DFT (PBEsol) run on orthorhombic LaScSe₂O₂ [No. 41] finished: conventional cell volume (24 atoms) = 427.0 Å³
DFT (r2SCAN) run on orthorhombic Ba₂Nb₂O₅N [No. 51] finished: unit cell volume = 277.0 Å³, number of formula units Z = 2
rVV10 run on monoclinic TiNbS₃Se [No. 8] finished: unit cell volume = 245.6 Å³, number of atoms in the cell = 12
hybrid DFT (HSE06) run on monoclinic SrAg₂AlGe [No. 5] finished: unit cell volume (10 atoms) = 220.1 Å³
PBE+D3(BJ) run on trigonal TaMoSSe₃ [No. 156] finished: cell volume V (Z = 1) = 119.4 Å³
DFT (r2SCAN) run on tetragonal Sc₂HfPd₂Sn [No. 141] finished: cell volume V (48 atoms) = 945.6 Å³, volume per atom = 19.70 Å³
r2SCAN+rVV10 run on orthorhombic CsKBaCdBi₂ [No. 26] finished: unit cell volume (Z = 2) = 486.5 Å³, volume per atom = 40.54 Å³
DFT (PBEsol) run on rhombohedral Cd₃HgS₃Se [No. 160] finished: unit-cell volume (hexagonal axes, 24 atoms) = 616.4 Å³, volume per atom = 25.68 Å³
DFT-LDA run on tetragonal La₃ZnN [No. 123] finished: unit cell volume (5 atoms) = 113.3 Å³
r2SCAN+rVV10 run on monoclinic RbSn₂F₅ [No. 8] finished: unit-cell volume (16 atoms) = 293.3 Å³, volume per atom = 18.33 Å³
DFT (r2SCAN) run on rhombohedral Ra₃Sm₄O₉ [No. 155] finished: volume of the unit cell (hexagonal axes, 48 atoms) = 900.0 Å³
DFT (r2SCAN) run on orthorhombic Mn₄Fe₃Al [No. 71] finished: unit cell volume = 203.8 Å³, number of formula units Z = 2
DFT (r2SCAN) run on tetragonal TaCoSi₂ [No. 129] finished: unit cell volume (Z = 2) = 106.7 Å³
DFT (PBEsol) run on hexagonal Y₂Ir₃Ga [No. 194] finished: cell volume V (12 atoms) = 209.7 Å³
DFT (r2SCAN) run on rhombohedral NaC₆ [No. 166] finished: volume of the conventional unit cell (hexagonal axes) = 218.4 Å³, number of atoms in the cell = 21, volume per atom = 10.40 Å³
DFT (r2SCAN) run on hexagonal NaNb₂CN₂ [No. 194] finished: unit cell volume = 141.1 Å³, number of atoms in the cell = 12